Computed values

At the r2SCAN level, Hf6Pd7Ga16 in Fm-3m shows an unscreened intraband plasma energy of 2.64 eV, a lowest plasmon energy of 15.59 eV, a solar absorptivity of the opaque material of 42 %, a daylight transmission at 10 nm thickness of 16 % and an avg. Im ε_inter for λ from 800 to 2500 nm of 34.